DFT results

With hybrid DFT (HSE06), we obtain for Zn6Hg2S6TeSe (space group Imm2) a cell length a of 8.005 Å, a lattice constant b of 8.029 Å, a c-axis length of 11.37 Å, a D_calc of 5.419 g cm⁻³, a ⟨dNN⟩ of 2.397 Å and a shortest Te–neighbor distance in the first coordination shell of 2.592 Å.

With HSE06 + SOC, we obtain for holes in ordered In0.5Al0.5P (space group I-42d) a maximum PF/τ at 300 K with a Seebeck coefficient of at least 100 μV/K in magnitude of 17 ×10¹⁰ W/(m K² s).

With DFT (PBEsol), we obtain for Sc4Hf4Co3IrCu4 (space group P-43m) a volume per atom of 15.8 Å³/atom.

Calculations on the SrFe2ZrO6(010) surface (space group Pmn2_1) (11.0-Å-thick slab) with DFT (r2SCAN) (remark: not the ground state) yield a calculated bandgap of 0.00 eV.

With DFT (PBEsol), we obtain for a (010) surface slab of CrPt5 (thickness ≈ 12 Å) a cell length a of 3.854 Å, a lattice constant b of 3.896 Å, a ⟨dNN⟩ of 2.663 Å and a z_max − z_min of the atomic positions of 9.506 Å.

With DFT (r2SCAN), we obtain for AgNi (space group P4/mmm) a near-Fermi-level density of states (DOS, window half-width ≈ 0.2 eV) of 1.017 states/eV per atom, an avg. Fermi velocity vF of 3.395 10⁵ m/s, a spin polarisation in the vicinity of the Fermi level of -67.36 % and a maximum site-projected spin moment of 0.414 μB.

Calculations on InPS3Se (space group P1) (+3% uniaxial strain along [001]) with evGW@r2SCAN yield a calculated direct band gap of 4.056 eV.

With DFT (r2SCAN), we obtain for NdNiAl (space group P-62m) an average Bader charge of Nd of 1.27 e, an average Bader charge of Ni of -1.71 e and an average Bader charge of Al of 0.43 e.

Calculations on Be6Mn8Si6O24SeS (space group P23) with PET-OMat-S (machine-learned potential) (remark: not the ground state) yield a compression modulus of 111 GPa.

Calculations on Eu(OH)Br (space group C2/m) with r2SCAN shifted to the HSE06 gap yield a RI (long-wavelength limit) of 1.81, a high-frequency dielectric constant of 3.28, an index of refraction n for 589 nm light of 1.88, a Δn (long-wavelength limit) of 0.010, a refractive-index anisotropy at 589 nm of 0.018 and an absorption threshold for vertical transitions at α = 1 μm⁻¹ of 3.16 eV.

Calculations on CsH5P2O6 (space group C2/c) with r2SCAN shifted to the HSE06 gap yield a RI (long-wavelength limit) of 1.53, a high-frequency dielectric constant of 2.33, an index of refraction n for 589 nm light of 1.54, a Δn (long-wavelength limit) of 0.035, a refractive-index anisotropy at 589 nm of 0.036 and a constringence of 73.

With r2SCAN+rVV10+SOC, we obtain for CaPdSi2Ge (space group I4mm) a near-Fermi-level density of states (DOS, window half-width ≈ 0.2 eV) of 0.284 states/eV per atom.

Calculations on KTl2TmF6 (space group P21/c) with DFT (r2SCAN) (remark: 4f levels left out) yield an energy above the ground-state hull of 34 meV per atom, a D_calc of 6.33 g cm⁻³ and an E_form (SOC) of -3.129 eV atom⁻¹.

Calculations on Hf2Co3Si (space group P6_3/mmc) with DFT (r2SCAN) yield an average Bader charge of Hf of 1.48 e, an average Bader charge of Co of -0.85 e and an average Bader charge of Si of -0.41 e.

With r2SCAN with HSE06 band edges, we obtain for interstitial O in BaSi(PO4)2 (space group C2/m) (remark: further charges may be stable) a zero-phonon transition energy for electron capture by the q = 0 defect of 4.05 eV and a structural relaxation energy after a defect of charge 0 captures an electron of 4.33 eV.

With r2SCAN+rVV10, we obtain for Y8SiTe4Se3 (space group R-3m) a DOS at EF of 0.39 per eV per atom.

Calculations on AgCu2SnF8 (space group C2/m) with DFT (r2SCAN) yield a Fermi-level DOS including spin-orbit effects of 0.51 per eV per atom.

With PBE+D3, we obtain for erbium trichloride (space group C2/m) a volume per atom of 29.6 Å³/atom.

With DFT (r2SCAN), we obtain for LiZn2GaSe4 (space group I-42m) an energy above the ground-state hull of 2 meV per atom, a cohesive energy per atom of 3.14 eV atom⁻¹ and a D_calc of 4.74 g cm⁻³.

With DFT (r2SCAN), we obtain for BaMg3Ag2 (space group P6/mmm) a small-sphere absorption in water over the 400–700 nm range of 25 μm²/μm³ and a small-sphere absorption in water over the 700–1350 nm range of 3.7 μm²/μm³.

With r2SCAN+rVV10 with HSE06 band edges, we obtain for cubic BeTe (110) on cubic SiGe (110) (remark: not checked against measurements) a valence band offset Ev(BeTe) − Ev(SiGe) of -0.80 eV and a conduction band offset Ec(BeTe) − Ec(SiGe) of 0.58 eV.

With r2SCAN+rVV10, we obtain for C18H16CdN14O2 (space group P-1) a single-crystal elastic constant C24 of 27.6 GPa, a single-crystal elastic constant C25 of 4.1 GPa, a single-crystal elastic constant C26 of -1.9 GPa, a single-crystal elastic constant C34 of 24.5 GPa, a single-crystal elastic constant C35 of 7.6 GPa and a single-crystal elastic constant C36 of 4.8 GPa.

With r2SCAN+rVV10, we obtain for C12H12ClNO2S3 (space group P-1) a volume per atom of 11.3 Å³/atom.

With r2SCAN+rVV10, we obtain for LiSbSe2 (space group C2/c) a compression modulus of 27 GPa.

With DFT (r2SCAN), we obtain for La2Ni3PdP4 (space group P-4m2) an average interband ε₂ between 800 and 2500 nm of 30.

Calculations on Ag2CdGeTe2Se2 (space group C2) (+1.5% (100) biaxial strain) with PET-OMAD-S (machine-learned potential) yield a softest optical mode frequency at q = 0 (negative if unstable) of 27.30 1/cm.

Calculations on Ca2AlGeAs (space group P21/m) with DFT (r2SCAN) yield a mean Bader basin volume V_Bader of Ca of 15.1 Å3, a mean Bader basin volume V_Bader of Al of 9.4 Å3, a mean Bader basin volume V_Bader of Ge of 41.1 Å3 and a mean Bader basin volume V_Bader of As of 42.2 Å3.

With DFT (r2SCAN), we obtain for Y3CuSiSe7 (space group P6_3) a root-mean-square displacement of Y along one axis at 0 K of 0.043 Å, a root-mean-square displacement of Cu along one axis at 0 K of 0.052 Å, a root-mean-square displacement of Si along one axis at 0 K of 0.047 Å and a root-mean-square displacement of Se along one axis at 0 K of 0.042 Å.

With BEEF-vdW, we obtain for BaMg3O4 (space group Cmmm) a CBM effective mass of 0.30 m₀.

Calculations on the (100) surface of In2Ga2AlN5 (space group C2) (14.8 Å film) with DFT (PBEsol) yield a surface ionization energy of 5.33 eV.

Calculations on Y8CTe3Se3 (space group R-3m) with r2SCAN+rVV10 yield a volume per atom of 26.9 Å³/atom.

Calculations on FrCuS (space group Cmcm) with r2SCAN+rVV10 yield a NN Cu–S separation of 2.14 Å and a NN Fr–S separation of 3.55 Å.